DFT results

r2SCAN predicts that Na4Np3PuS8 [R-3m] has a cell volume (hexagonal axes, Z = 3) of 1153 Å³.

Stillinger-Weber (force field) predicts that Hg3STe2 [Imm2, #44] has a cell volume of 366.3 Å³ and a number of formula units Z of 2.

rev-vdW-DF2 gives SSe3Sn2 [P21/m, #11] a cell volume of 306.0 Å³ and a number of formula units Z of 2.

r2SCAN+rVV10 gives GaAlF4 [P4/mbm] a cell volume of 152.5 Å³ and a number of atoms in the cell of 12.